First-principles data

Crystal & Symmetry & Theory & Result \\
\hline
RhGaGe & Ima2 & r2SCAN meta-GGA & energy above the ground-state hull 132 meV per atom; crystal binding energy relative to isolated atoms 4.42 eV per atom; DOS at EF 0.41 per eV per atom; bare Sommerfeld coefficient 2.88 mJ/(mol K²); crystallographic density Dx 8.68 g cm⁻³ \\
La6CN3F2 & C2/m, monoclinic & r2SCAN meta-GGA & energy above the ground-state hull 25 meV per atom; crystal binding energy relative to isolated atoms 5.79 eV per atom; DOS at EF 0.33 per eV per atom; bare Sommerfeld coefficient 9.4 mJ/(mol K²); crystallographic density Dx 6.83 g cm⁻³ \\
Mg4Rh2PdAu & R-3m, rhombohedral & r2SCAN meta-GGA & energy above the ground-state hull 8 meV per atom; crystal binding energy relative to isolated atoms 3.77 eV per atom; DOS at EF 0.18 per eV per atom; bare Sommerfeld coefficient 3.36 mJ/(mol K²); crystallographic density Dx 8.18 g cm⁻³; spin-orbit-corrected formation energy per atom -0.613 eV per atom \\
Sr4Nb3MoO12 & Im-3m, cubic & r2SCAN+U & energy above the ground-state hull 63 meV per atom; DOS at EF 0.19 per eV per atom; bare Sommerfeld coefficient 8.8 mJ/(mol K²); crystallographic density Dx 5.76 g cm⁻³ \\
G-phase Sc6Ni7Al16 & - & r2SCAN meta-GGA & energy above the ground-state hull 12 meV per atom; crystal binding energy relative to isolated atoms 4.58 eV per atom; DOS at EF 0.54 per eV per atom; bare Sommerfeld coefficient 37.1 mJ/(mol K²); crystallographic density Dx 4.24 g cm⁻³ \\
La5Ru3Ge2 & I2_13, cubic & r2SCAN meta-GGA & energy above the ground-state hull 9 meV per atom; crystal binding energy relative to isolated atoms 5.21 eV per atom; DOS at EF 0.97 per eV per atom; bare Sommerfeld coefficient 22.8 mJ/(mol K²); crystallographic density Dx 7.85 g cm⁻³ \\
Y2NiRh & P4/mmm, tetragonal & r2SCAN meta-GGA & energy above the ground-state hull 38 meV per atom; crystal binding energy relative to isolated atoms 5.17 eV per atom; DOS at EF 0.56 per eV per atom; bare Sommerfeld coefficient 5.28 mJ/(mol K²); crystallographic density Dx 7.19 g cm⁻³ \\
La2IrCuSn4 & Amm2, orthorhombic & r2SCAN meta-GGA & energy above the ground-state hull 9 meV per atom; crystal binding energy relative to isolated atoms 4.68 eV per atom; DOS at EF 0.37 per eV per atom; bare Sommerfeld coefficient 7.04 mJ/(mol K²); crystallographic density Dx 8.44 g cm⁻³; spin-orbit-corrected formation energy per atom -0.682 eV per atom \\